[r2SCAN+rVV10] film of PbTiO3 (100) (P4mm) on CaSnO3 (010) (Pnma): work of separation = 2.91 J/m², shortest distance across = 1.93 Å, interface dipole = 1.53 eV
[r2SCAN+U] zinc-blende CoO (space group F-43m, no. 216), 300 K: lattice thermal conductivity = 75 W/(m K), isotopically pure lattice thermal conductivity = 75 W/(m K), lattice thermal conductivity in 100 nm grains = 31 W/(m K), lattice thermal diffusivity = 27 mm²/s, isochoric heat capacity = 2.78 MJ/(m³ K), heat capacity weighted anharmonic linewidth percent of frequency = 0.44
[r²SCAN] La6MgZn2 (space group Immm): electrons per atom (filled shells, La 5d) = 2.5, band centre from the Fermi level (filled shells, La 5d) = -1.00 eV, electrons per atom (filled shells, La 4f) = 0.1, band centre from the Fermi level (filled shells, La 4f) = -0.63 eV, electrons per atom (filled shells, Zn 3d) = 9.9, band centre from the Fermi level (filled shells, Zn 3d) = -7.17 eV
[r2SCAN+rVV10] Cs3GaTe3 (cesium gallium telluride) (space group C2/m, no. 12): energy of formation = -1.09 eV/atom
[r²SCAN] SrNdCuSe2S (space group Cmcm, no. 63): electron mass (along a) = 0.35 m_e, electron mass (along b) = 0.83 m_e, electron mass (along c) = 0.95 m_e
[optB88-vdW] Mg7Si4O14(OH)2 (space group C2, no. 5): energy of formation = -2.84 eV/atom
[r²SCAN] SrRh4Sb2 (strontium rhodium antimonide) (space group P42/mnm, no. 136): states at the Fermi level = 0.65 per eV per atom
[HSE] RbHgAuS2 (rubidium mercury gold sulfide) (space group P2/c, no. 13): theoretical band gap = 2.44 eV
[r²SCAN] LaAlSn (space group P3m1): nearest neighbours (Al–Sn) = 2.69 Å, nearest neighbours (La–Al) = 3.22 Å
[r2SCAN+U and HSE06] Zn2FeCr3O8 (zinc iron chromium oxide) (space group R-3m, no. 166): static permittivity = 10.5
[GGA-PBEsol] intermetallic MnCo2Pt9 (space group P4/mmm, no. 123): elastic constant C13 = 208.0 GPa, elastic constant C33 = 360.9 GPa, elastic constant C44 = 132.5 GPa, largest spin moment on one atom = 3.732 μB, Poisson's ratio (Hill average) = 0.320, longitudinal speed of sound in a polycrystal = 4.616 km/s
[r²SCAN] NaSr2OsO6 (sodium strontium osmium oxide) (space group P21/c, no. 14): elastic constant (C44) = 55.2 GPa, elastic constant (C55) = 44.9 GPa, elastic constant (C66) = 46.8 GPa, elastic constant (C15) = -2.0 GPa, elastic constant (C25) = 7.1 GPa, elastic constant (C35) = -2.6 GPa
[HSE] LaYAuGe (space group Amm2): density of states within about 0.2 eV of the Fermi level = 0.442 states/eV per atom, mean Fermi velocity = 3.582 10⁵ m/s, shear modulus (Hill average) = 36.71 GPa, Young's modulus (Hill average) = 94.27 GPa, Poisson's ratio (Hill average) = 0.284, longitudinal speed of sound in a polycrystal = 3.916 km/s
[r²SCAN] intermetallic HfTiNbRh (space group P4mm, no. 99): mean Bader charge (Hf) = 1.09 e, mean Bader charge (Ti) = 1.11 e, mean Bader charge (Nb) = -0.59 e, mean Bader charge (Rh) = -1.60 e
[r²SCAN] ScNi5As (space group P4/mmm): states at the Fermi level = 0.25 per eV per atom
[HSE] Mg2Zn5S7 (space group R3m): mean electron mass = 0.22 m_e
[r²SCAN] intermetallic TaNb5Ru6 (space group Immm, no. 71): nearest neighbours (Ta–Ru) = 2.62 Å, nearest neighbours (Nb–Ru) = 2.67 Å, nearest neighbours (Nb–Nb) = 2.81 Å
[r2SCAN+U] Li6CrO5Br (space group I-4m2, no. 119): energy of formation = -2.07 eV/atom
[r2SCAN+rVV10] C14H12Fe2N2O6 (space group P21/c, no. 14): field gradient Vzz (N) = 6.53 ×10²¹ V/m², field gradient's asymmetry (N) = 0.59, quadrupole coupling size (N) = 3.23 MHz, highest NQR line (N) = 2.90 MHz, field gradient Vzz (Fe) = 11.2 ×10²¹ V/m², field gradient's asymmetry (Fe) = 0.38
[r²SCAN] CsReF8 (cesium rhenium fluoride) (space group P4/nmm, no. 129): electrons per atom (filled shells, Cs 5p) = 6.0, band centre from the valence band top (filled shells, Cs 5p) = -3.63 eV, electrons per atom (filled shells, Re 5d) = 3.4, band centre from the valence band top (filled shells, Re 5d) = -5.37 eV, electrons per atom (filled shells, F 2p) = 5.4, band centre from the valence band top (filled shells, F 2p) = -2.14 eV
[r²SCAN] Sc8AsP3Te3 (space group R-3m, no. 166): nearest neighbours (Sc–P) = 2.60 Å, nearest neighbours (Sc–As) = 2.69 Å, nearest neighbours (Sc–Te) = 2.95 Å
[r²SCAN] Zr2RuPdSb2 (space group I-42d): energy of formation = -0.92 eV/atom
[GGA-PBEsol] SrMg2As2 (strontium magnesium arsenide) (space group P-3m1, no. 164), (11-20) surface, 17.6 Å thin film: surface energy = 0.85 J/m2
[r2SCAN+U] W2O2(PO4)(P2O7) (space group P-1, no. 2): nearest neighbours (P–O) = 1.49 Å, nearest neighbours (W–O) = 1.69 Å